First-principles data

When LaAlGe (I41md) is calculated with r²SCAN, the phonon entropy at 50 K is 10.2 J/(mol K), the phonon entropy at 100 K is 34.8 J/(mol K), the phonon entropy at 200 K is 74.4 J/(mol K), the phonon entropy at 298 K is 101.1 J/(mol K), the phonon entropy at 600 K is 151.5 J/(mol K) and the phonon entropy at 1000 K is 189.3 J/(mol K). When quadruple perovskite Cu3EuMn4O12 is calculated with r2SCAN+U, the energy above the hull (EAH) is 0.0 meV/atom, the total DOS at the Fermi energy is 0.34 per eV per atom, the unenhanced Sommerfeld coefficient γ is 16.0 mJ/(mol K²) and the crystallographic density Dx is 6.51 g/cm³. When BaNi4Au8 (I4/mmm) is calculated with r²SCAN, the energy above the hull (EAH) is 114 meV/atom, the atomization energy per atom is 3.81 eV/atom, the total DOS at the Fermi energy is 0.54 per eV per atom, the unenhanced Sommerfeld coefficient γ is 16.4 mJ/(mol K²), the crystallographic density Dx is 14.55 g/cm³ and the heat of formation with spin-orbit effects included is -0.120 eV/atom. When Ba2Zn3Bi4 (Cmce) is calculated with r2SCAN+rVV10, the energy above the hull (EAH) is 53 meV/atom, the atomization energy per atom is 2.69 eV/atom, the total DOS at the Fermi energy is 0.30 per eV per atom, the unenhanced Sommerfeld coefficient γ is 6.39 mJ/(mol K²), the crystallographic density Dx is 8.39 g/cm³ and the heat of formation with spin-orbit effects included is -0.504 eV/atom. When Al-substituted PtGa (2 of 12 Ga sites) is calculated with r²SCAN, the volume change relative to the constituent elements is -12.7 %, the formation enthalpy is -0.748 eV/atom and the energy above the convex hull of competing phases is 0.00024 eV/atom. We ran PBEsol+DMFT on B2FeRu (Imm2, no. 44) and found that its γ is 5.348 mJ/(mol K²). We ran r²SCAN on Ca2AgSi2 (C2/m) and found that its energy above the hull (EAH) is 12 meV/atom, its atomization energy per atom is 3.78 eV/atom, its total DOS at the Fermi energy is 0.31 per eV per atom, its unenhanced Sommerfeld coefficient γ is 3.65 mJ/(mol K²) and its crystallographic density Dx is 3.68 g/cm³. When the (100) surface of LaTiO3 (C2/m) (13.1 Å film) is calculated with PBEsol+DMFT, the γ is 3.465 mJ/(mol K²).